[TPSSh] LiAgHgSnS₃Te [Cc] (remark: doubtful: it includes the strain energy of another functional's geometry): energy relative to the P1 ordering = 63.48 meV atom⁻¹